{"compound": "a-Al0.56Hf0.39Ti0.05O1.72", "method": "r2SCAN+rVV10", "remark": "a learned potential made the glass", "average Z*(Al) [e]": 2.95, "average Z*(Hf) [e]": 4.75, "average Z*(O) [e]": -2.16, "average Z*(Ti) [e]": 4.27}
{"compound": "bcc elemental potassium", "system": "-1% isotropic strain within the (001) plane", "method": "LDA", "ρλ figure of merit for basal-plane transport [10⁻¹⁶ Ω m²]": 19.05, "product of resistivity and electron mean free path along the c direction [10⁻¹⁶ Ω m²]": 19.07, "elastic strain energy [meV atom⁻¹]": 0.351, "average in-plane normal stress (+ tensile, − compressive) [GPa]": -0.104}
{"compound": "Zr3PdPtAuZn3", "space_group": "P-6", "method": "r2SCAN", "plasma frequency ωp [eV]": 3.25, "RMS Fermi velocity [×10⁵ m/s]": 3.18, "resistivity–mean free path product (ρλ) [×10⁻¹⁶ Ω m²]": 17.2, "smallest intraband plasma frequency [eV]": 2.14, "largest principal plasma frequency [eV]": 4.76, "ρλ product along the best axis [×10⁻¹⁶ Ω m²]": 9.05}
{"compound": "Na2TaBiO6", "space_group": "R3", "system": "+0.8% isotropic strain within the (0001) plane", "method": "HSE06", "calculated Eg [eV]": 2.7}
{"compound": "Ag5BiF8", "space_group": "I-4m2", "method": "r2SCAN", "bulk modulus B0 [GPa]": 80}
{"compound": "CdTl4Sb4S", "space_group": "R3m", "method": "PET-MAD-S 1.6 (machine-learned potential)", "bulk modulus B0 [GPa]": 41}
{"compound": "CaRh4Sb12", "space_group": "Im-3", "method": "r2SCAN", "g(EF) [per eV per atom]": 0.34}
{"compound": "Cu2HfTe2Se", "space_group": "C2/m", "method": "r2SCAN", "average partial charge on copper by Bader partitioning [e]": 0.21, "average partial charge on hafnium by Bader partitioning [e]": 1.82, "average partial charge on tellurium by Bader partitioning [e]": -0.74, "average partial charge on selenium by Bader partitioning [e]": -0.76}